| Crystal | Symmetry | Case | Theory | Remark | Result | experiment |
|---|---|---|---|---|---|---|
| monoclinic MnSb2S4 | - | - | r²SCAN+rVV10 | - | largest local moment 4.11 μB; saturation magnetization 0.00 T; energetic preference for ferromagnetism over the lowest-lying alternative ordering -119 meV per magnetic atom | - |
| GaScO3 | R-3c, rhombohedral | - | GGA-PBE | - | Debye temperature derived from elastic moduli 564.9 K | - |
| Ca9Si3Sb2 | P-3m1, trigonal | - | r²SCAN | - | calculated energy band gap 0.9 eV | - |
| AuAgIn | F-43m | - | PET-MAD-S 1.6 (machine-learned potential) | - | minimum optical phonon frequency ω_min at the Γ point (imaginary modes negative) 105.5 cm⁻¹ | - |
| B3 beryllium telluride | - | under 4 GPa | TASK | - | calculated energy band gap 2.8 eV | BeTe (F-43m) at ambient pressure: band gap = 2.8 eV (indirect) |
| TaMoS4 | P-6m2, hexagonal | - | r²SCAN+rVV10 | doubtful: it includes the strain energy of another functional's geometry | E_f -1.1 eV/atom | - |
| Ga6P7H3 | R3, rhombohedral | - | r²SCAN | - | E_f -0.4 eV/atom | - |
| lithium tetrafluoroaluminate | C2221, orthorhombic | - | r²SCAN | - | D_calc 2.80 g cm⁻³; formation energy with respect to competing phases 18 meV per atom; crystal binding energy relative to isolated atoms 5.08 eV/atom | - |